DFT results

formula	symmetry	case	theory	result
Cs3Sm2TmSe6	C2/m	-	r2SCAN+rVV10 shifted to the HSE06 gap	long-wavelength limit of the optical refractive index n∞ 2.29; electronic contribution to the dielectric constant 5.23; refractive index at 589 nm 2.44; zero-frequency electronic birefringence Δn(0) 0.078; birefringence value (Δn) at λ = 589 nm 0.111; Abbe number Vd 10
Ca3Ta2O8	Cmce	at 300 K	r2SCAN	median mean free path of heat carriers 52 nm; median group velocity of heat-carrying phonons 2.7 km s⁻¹; median lifetime of heat-carrying phonons 19 ps